First-principles data

DFT (PBE) predicts that L11 PtCo has a unit cell volume (hexagonal axes) of 81.64 Å³ and a number of formula units Z of 3.

MACE-MPA-0 (machine-learned potential) predicts that SrAg2Bi2 in P4/nmm has a unit cell volume (10 atoms) of 291.5 Å³ and a volume per atom of 29.15 Å³.

r2SCAN meta-GGA gives Rb₄F₃Br in Pmmm, No. 47 a unit cell volume (Z = 1) of 222.2 Å³.

r2SCAN+rVV10 predicts that CoKO₂ in P4₁2₁2, No. 92 has a unit cell volume (16 atoms) of 238.6 Å³.

r2SCAN+U+rVV10 predicts that VInCaCl₆ in P312, No. 149 has a unit cell volume (Z = 1) of 257.1 Å³.

r2SCAN meta-GGA gives Cd2SSe in P3m1 a unit cell volume of 108.6 Å³ and a number of atoms in the cell of 4.

DFT (PBEsol) predicts that CaSrTeO₅ in P1, No. 1 has a unit cell volume of 126.1 Å³ and a number of atoms in the cell of 8.

r2SCAN meta-GGA gives Cu₄BaN₂ in P1̄, No. 2 a unit cell volume of 924.2 Å³ and a number of atoms in the cell of 63.

DFT-LDA gives HgTiO3 in Imma a unit cell volume of 220.2 Å³ and a number of atoms in the cell of 20.

PET-OMat-S (machine-learned potential) gives Ti₃C₂Ge MAX phase a unit cell volume (12 atoms) of 148.9 Å³ and a volume per atom of 12.41 Å³.

HSE06 hybrid DFT predicts that MgCu₂SiSe₂Te₂ in Fmm2, No. 42 has a unit cell volume (32 atoms) of 800.2 Å³.

rigid-ion Morse (force field) gives CaNi3O4 in Pm-3n a unit cell volume (Z = 2) of 185.7 Å³.

r2SCAN meta-GGA predicts that hcp Ag in P6₃/mmc, No. 194 has a unit cell volume of 34.76 Å³, a number of atoms in the cell of 2 and a volume per atom of 17.38 Å³.

DFT (PBEsol) gives Na₄Se₃S in P3m1, No. 156 a unit cell volume (8 atoms) of 191.0 Å³ and a volume per atom of 23.87 Å³.

PET-OMAD-S (machine-learned potential) gives Ga₃AlLa₄ in C2/m, No. 12 a unit cell volume of 390.6 Å³ and a number of formula units Z of 2.

r2SCANh predicts that Ca₂Si₂Sb₃P in C2, No. 5 has a unit cell volume of 453.6 Å³ and a number of formula units Z of 2.

DFT (PBE) predicts that W in Im-3m has a unit cell volume of 32.20 Å³ and a number of atoms in the cell of 2.

EAM (force field) gives CoNi₇ in R3̄m, No. 166 a unit cell volume (hexagonal axes) of 265.3 Å³ and a number of atoms in the cell of 24.

HSEsol gives KAsSe₂ in Cc, No. 9 a unit cell volume (32 atoms) of 994.2 Å³.

r2SCAN+rVV10 gives LiMgBN2 in I-4m2 a unit cell volume (10 atoms) of 125.1 Å³.

LAK gives Bi₂La in Cmce, No. 64 a unit cell volume (Z = 8) of 862.4 Å³.

r2SCAN+rVV10 predicts that MoTa₃SeS₇ in R3m, No. 160 has a unit cell volume (hexagonal axes, 36 atoms) of 702.0 Å³.

r2SCAN0 gives Li₂KSb in R3̄m, No. 166 a unit cell volume (hexagonal axes) of 332.2 Å³, a number of formula units Z of 3 and a volume per atom of 27.68 Å³.

DFT (PBEsol) gives In₅N₂Sb₃ in Imm2, No. 44 a unit cell volume (Z = 2) of 459.7 Å³.